First-principles data

Pd2GaAl (P4/mmm) was studied in r2SCAN meta-GGA, where its unit cell volume equals 57.36 Å³ and its number of formula units Z equals 1.
Within EAM (force field), the Pd-Pt compound Pd4Pt5 (I4/mmm) is found to have a volume of the conventional unit cell of 266.2 Å³, a number of atoms in the cell of 18 and a volume per atom of 14.79 Å³.
Within r2SCAN meta-GGA, the Ti-Ta-Mo compound TiTaMo (I4mm) is found to have a unit cell volume (6 atoms) of 100.3 Å³.
Within r2SCAN meta-GGA, RbPb2Cl5 (rubidium lead chloride) (P21/c) is found to have a cell volume V of 917.4 Å³ and a number of atoms in the cell of 32.
NaBiTi2O6 (sodium bismuth titanium oxide) (R3) was studied in r2SCAN meta-GGA, where its volume of the conventional unit cell (hexagonal axes, Z = 3) equals 352.5 Å³ and its volume per atom equals 11.75 Å³.
Within GGA-PBEsol, Mg6S5Te (Cm) is found to have a cell volume V of 579.0 Å³ and a number of atoms in the cell of 24.
LiIrAl2 (Fm-3m) was studied in optB88-vdW, where its volume of the unit cell equals 220.5 Å³ and its number of atoms in the cell equals 16.
Within GGA-PBE, MgHgSe2 (magnesium mercury selenide) (P-4m2) is found to have a unit cell volume (4 atoms) of 115.0 Å³.
Ti3As4 (I-43d) was studied in r2SCAN meta-GGA, where its unit cell volume (28 atoms) equals 472.3 Å³.
K2BiF5 (potassium bismuth fluoride) (Pnma) was studied in r²SCAN+rVV10, where its volume of the unit cell (Z = 4) equals 519.7 Å³.
Within DFT-LDA, NaSbOCl4 (C2/m) is found to have a unit-cell volume (Z = 2) of 296.1 Å³.
Within GGA-PBEsol, Ba2BiTaO6 (R-3) is found to have a unit cell volume (hexagonal axes) of 466.3 Å³ and a number of atoms in the cell of 30.
Within r2SCAN meta-GGA, ScCuCd2 (I4/mmm) is found to have a unit cell volume (16 atoms) of 298.9 Å³.
CaFe2As2 (P-3m1) was studied in r2SCAN meta-GGA, where its unit-cell volume (Z = 1) equals 97.85 Å³ and its volume per atom equals 19.57 Å³.
Within DFT-LDA, SnPbSeTe (P63mc) is found to have a volume of the conventional unit cell of 279.4 Å³ and a number of atoms in the cell of 8.
the Ba-Sr-Zn-Ga compound BaSrZn2Ga2 (P-3m1) was studied in r2SCAN meta-GGA, where its conventional cell volume equals 160.5 Å³ and its number of formula units Z equals 1.
NbFeCoZn (F-43m) was studied in r2SCAN meta-GGA, where its unit cell volume (16 atoms) equals 211.7 Å³.
Rb3(OH)3·2H2O (Pm) was studied in GGA-PBEsol, where its unit cell volume equals 185.5 Å³ and its number of atoms in the cell equals 15.
Within DFT-LDA, Cs2NaVCl6 (Fm-3m) is found to have a cell volume V (40 atoms) of 994.2 Å³.
Ca3P14 (calcium phosphide) (P21/c) was studied in r2SCAN meta-GGA, where its unit cell volume (34 atoms) equals 773.8 Å³ and its volume per atom equals 22.76 Å³.
Within PET-MAD-S 1.6 (machine-learned potential), the Sr-Ir-Rh-Zn compound Sr2IrRhZn4 (Amm2) is found to have a volume of the conventional unit cell of 338.1 Å³ and a number of formula units Z of 2.
Within r2SCAN meta-GGA, SrHfO3 (strontium hafnium oxide) (P4/mbm) is found to have a volume of the unit cell (Z = 2) of 137.1 Å³.
ZrSnTeS2Se (Cm) was studied in r²SCAN+rVV10, where its volume of the unit cell (Z = 4) equals 646.1 Å³.
Pd8SbP2 (C2/m) was studied in DFT-LDA, where its cell volume (Z = 2) equals 324.7 Å³ and its volume per atom equals 14.76 Å³.